Calculations on RaSrO2 [P4/nmm, tetragonal] with DFT (r2SCAN) yield a magnetic moment of 0.00 μB per formula unit.
Calculations on Zn3In2Te6 [R3, rhombohedral] with r²SCAN+U yield a magnetic moment of 0.00 μB per formula unit.
Calculations on PbCrF6 [R-3m, rhombohedral] with PBEsol+SOC (remark: another spin order may be lower) yield a magnetic moment of 2.00 μB per formula unit.
With r²SCAN+rVV10, we obtain for Cs2RbCrF6 [Fm-3m, cubic] a magnetic moment of 3.0 μB per formula unit.
With revPBE, we obtain for CoNiPCl [P3m1, trigonal] (remark: another spin order may be lower) a magnetic moment of 1.98 μB per formula unit.
With DFT (r2SCAN), we obtain for NaLi4 [I4/mmm] a magnetic moment of 0.00 μB per formula unit.
Calculations on NdTa3O9 [Pmc2_1, orthorhombic] with DFT (r2SCAN) (remark: 4f moments left out) yield a magnetic moment of 0.00 μB per formula unit.
Calculations on VMnSe2 [P-4m2, tetragonal] with vdW-DF-C09 yield a magnetic moment of 0.00 μB per formula unit.